Computed values

crystal, symmetry, system, method, result
CuO8P2Sr2(310) surface, C2/m, "terminated by 2 O, with O beneath, from the bulk band edges", HSE06, surface ionization energy 8.09 eV
Ag2BaS2Se2Sn, C2, -, r2SCAN+rVV10, vibrational Helmholtz energy A_vib at 50 K 24 meV atom⁻¹; vibrational Helmholtz energy A_vib at 100 K 16 meV atom⁻¹; vibrational Helmholtz energy A_vib at 200 K -11 meV atom⁻¹; vibrational Helmholtz energy A_vib at 298 K -50 meV atom⁻¹; vibrational Helmholtz energy A_vib at 600 K -212 meV atom⁻¹; vibrational Helmholtz energy A_vib at 1000 K -486 meV atom⁻¹
C10H8Br2Cl2CuN2, P21/c, -, HSE06, theoretical E_gap 3.43 eV
K2O7P2Sr, P21/c, -, HSE06, high-frequency dielectric constant 2.36; n 1.54; optical birefringence 0.007; normal-incidence reflectance below the band gap 0.045; high-frequency polarizability α_∞ 13.8 Å³ per formula unit
C6H9NO3, Pca21, -, HSE06, theoretical minimum direct band gap 6.23 eV; theoretical SOC-corrected band gap 6.20 eV
BRbSe3, P21/c, hydrogen interstitial defect (H_i), r2SCAN+rVV10 with HSE06 band edges, (+1/0) CTL above the VBM 0.65 eV; (+1/0) CTL below the CBM 1.85 eV; (0/-1) CTL above the VBM 0.75 eV; (0/-1) CTL below the CBM 1.75 eV
Br2I4Sn3, P-3m1, -, r2SCAN+rVV10, energy separation between the two highest valence bands 0.38 eV
MgHfCu4, F-43m, -, MS0, cell volume per atom 13.8 Å^3/atom
Ce2Ge3Li2, Cmcm, -, r2SCAN, V_zz(Li) -0.07 ×10²¹ V/m²; η_Q(Li) 0.63; size of the Li NMR quadrupolar coupling C_Q 0.063 MHz; position of the highest-frequency peak in the lithium NQR spectrum 0.034 MHz
CLa6N2O3, C2/m, -, r2SCAN, La–N nearest-neighbor distance 2.55 Å; La–C nearest-neighbor distance 2.62 Å; La–O nearest-neighbor distance 2.63 Å
BaWN3, C2/m, electrons, HSE06 + spin-orbit coupling, thermoelectric power at 600 K and a carrier density of 1e+18 cm⁻³ -753 μV K⁻¹; thermoelectric power at 600 K and a carrier density of 1e+19 cm⁻³ -554 μV K⁻¹; thermoelectric power at 600 K and a carrier density of 1e+20 cm⁻³ -356 μV K⁻¹; thermoelectric power at 600 K and a carrier density of 1e+21 cm⁻³ -159 μV K⁻¹
Ge2PdPt, P21/m, -, r2SCAN, V_zz(Pd) 2.67 ×10²¹ V/m²; η_Q(Pd) 0.33; size of the Pd NMR quadrupolar coupling C_Q 42.7 MHz; position of the highest-frequency peak in the palladium NQR spectrum 12.5 MHz
AsCuNi, P4/nmm, -, r2SCAN, spectral width of the hyperbolic regime 0.00 eV; average imaginary part of the interband relative permittivity (800–2500 nm) 26
InMgNiPd, F-43m, -, BLYP, E_f -0.40 eV/atom
MnRh12Ir3, P4/mmm, -, r2SCAN, Mn-3d N(E_F) per eV per Mn atom 0.55; Rh-4d N(E_F) per eV per Rh atom 1.04; Ir-5d N(E_F) per eV per Ir atom 1.06
CeRb3S6U2, C2/m, -, r2SCAN+rVV10, spontaneous magnetization 0.24 T